Formula, Symmetry, Case, Theory, Remark, Result
La2SeF4, R-3m, -, DFT (r2SCAN), -, shear elastic modulus 44 GPa; Young's modulus 116 GPa
AlCo3Ti2, Cmmm, -, PET-OMat-S (machine-learned potential), -, bulk elastic modulus 163 GPa
C4Mg3O12Sn, R32, hole transport, r2SCAN + spin-orbit coupling, "The holes are so heavy that they may hop rather than move in bands, which the calculation assumes", Seebeck coefficient at 600 K and a carrier concentration of 1e+18 cm⁻³ 802 μV K⁻¹; Seebeck coefficient at 600 K and a carrier concentration of 1e+19 cm⁻³ 604 μV K⁻¹; Seebeck coefficient at 600 K and a carrier concentration of 1e+20 cm⁻³ 405 μV K⁻¹; Seebeck coefficient at 600 K and a carrier concentration of 1e+21 cm⁻³ 205 μV K⁻¹
InPd2Yb2, P4/mbm, "Cd replacing In (Cd_In), 1 in 6", DFT (LDA), -, energy of substitution 0.38 eV
C10H16N2O3Se4, C2/c, on the lattice of C10H16N2O3S4, HSE06+D3(BJ), -, computed minimum direct band gap 3.381 eV
Cu2Zn, Cmcm, -, DFT (r2SCAN), "metallic, and in good metals electrons carry most of the heat", K/μ 2.97; longitudinal elastic wave velocity (vl) 4.86 km/s; shear-wave speed cs 2.34 km/s; average sound speed v_avg 2.63 km/s; characteristic Debye temperature Θ 342 K; minimum lattice thermal conductivity κ_min 1.0 W/(m·K)
SbO(AsO4), P212121, -, DFT (r2SCAN), -, maximum TSM electromechanical coupling k² 0.2 %; largest effective transverse piezoelectric coefficient of a clamped film 0.10 C/m²; highest piezoelectric harvester figure of merit 0.1 GPa
Ru8ScY3, R3m, -, DFT (r2SCAN), -, Y 4d contribution to N(EF) in states per eV per Y atom 0.23; Sc 3d contribution to N(EF) in states per eV per Sc atom 0.26; Ru 4d contribution to N(EF) in states per eV per Ru atom 1.10
BiO6RuY, P-31c, -, DFT (r2SCAN), -, nearest-neighbour bond length d(Ru–O) 1.94 Å; nearest-neighbour bond length d(Y–O) 2.23 Å; nearest-neighbour bond length d(Bi–O) 2.30 Å
AlCa5Mg4, P4/mmm, -, DFT (r2SCAN), -, shear elastic modulus 17.4 GPa; Young's modulus 43.4 GPa; negative ratio of transverse to axial strain 0.25; density 1.79 g cm⁻³; incompressibility K 28.7 GPa; universal anisotropy index A^U 3.5
Fe7Si4O16, P21/c, -, r2SCAN+U shifted to the HSE06 gap, -, computed energy difference ΔE (absorption onset minus band gap) 0.29 eV; direct-transition absorption onset at α = 10 × 10⁴ cm⁻¹ 3.96 eV; 589 nm absorption coefficient due to k-conserving transitions 0.90 per μm; ideal solar conversion efficiency of a 0.5 micron thick PV cell without phonon-assisted absorption 11.3 %
Sc5AsSe5, C2/m, -, DFT (r2SCAN), -, bulk elastic modulus 75 GPa
MgPPt2, Pnma, -, DFT (r2SCAN), -, formation energy per atom -0.71 eV/atom
barium germanate, P21/c, -, DFT (r2SCAN), -, bulk elastic modulus 67 GPa
InLa2Si2, Pbam, -, DFT (r2SCAN), -, shear elastic modulus 38.7 GPa; Young's modulus 96.5 GPa; negative ratio of transverse to axial strain 0.25; density 5.81 g cm⁻³; incompressibility K 62.7 GPa; universal anisotropy index A^U 0.69
AgMnOTe, P4/nmm, -, DFT (r2SCAN), -, absorption cross section per unit volume of a small sphere in water from 400 to 700 nm 10 μm²/μm³; absorption cross section per unit volume of a small sphere in water from 700 to 1350 nm 20 μm²/μm³